First-principles data

According to r²SCAN + SOC, valence-band holes in BiCuO<sub>3</sub> (Pnma) (remark: The undoped crystal's own electrons and holes change the coefficient by 10 μV/K or more up to 10¹⁸ per cm³ at 600 K and up to 10²⁰ at 900 K, and the second set's often at heavier doping and lower temperature too. Those values, of which some even have their sign reversed, hang on the gap, and on giving electrons and holes the same relaxation time. r2SCAN usually makes a gap too narrow) has a highest power factor over relaxation time (300 K) of 12 ×10¹⁰ W/(m K² s), a highest power factor over relaxation time (600 K) of 26 ×10¹⁰ W/(m K² s) and a highest power factor over relaxation time (900 K) of 34 ×10¹⁰ W/(m K² s).

At the DFT (r2SCAN) level, BaZn<sub>2</sub>Ti<sub>2</sub>O<sub>7</sub> (Imm2) shows an electron mass (along a) of 1.4 m_e, an electron mass (along b) of 17 m_e and an electron mass (along c) of 38 m_e.

At the DFT (r2SCAN) level, a dilute Sn impurity in titanium trialuminide (I4/mmm) (remark: it replaces Al) shows a heat of solution at saturation of 0.21 eV and a change of volume of 6.4 Å³ per solute atom.

According to HSE06 + SOC, the GaAsSb (Sb content 81.25%)–In<sub>0.3125</sub>Al<sub>0.25</sub>Ga<sub>0.4375</sub>As<sub>0.4375</sub>Sb<sub>0.5625</sub> heterointerface grown on InAs(001) has an electron barrier from the first layer into the second of 0.047 eV, a hole barrier from the first layer into the second of 0.261 eV, a theoretical first layer's gap of 0.422 eV and a theoretical second layer's gap of 0.729 eV.

At the DFT (r2SCAN) level, Mg3NiPt2 (Cmmm) shows a width of hyperbolic range of 0.00 eV and a mean interband ε2 from 800 to 2500 nm of 24.

According to r²SCAN + SOC, Zr2I5Cl (Amm2) has a valence spin splitting of 0.00 meV, a valence spin splitting coefficient α of 0.10 eV Å and a conduction spin splitting of 0.00 meV.

At the r²SCAN+SOC level, ordered P<sub>2</sub>Se<sub>0.5</sub>Te<sub>2.5</sub> (C2/m) shows a theoretical band gap of 0.0 eV.

According to DFT (r2SCAN), barium fluorogermanate (R-3m) has a hole mass (in the ab plane) of 2.6 m_e and a hole mass (along c) of 9.6 m_e.